Computed values

Crystal	Symmetry	Method	net spin moment [Bohr magnetons per atom]
trigonal Ce2H2IBr3	P3m1	r2SCAN+rVV10	0.00
CsInSbTe	C2/c	r2SCAN+rVV10	0.00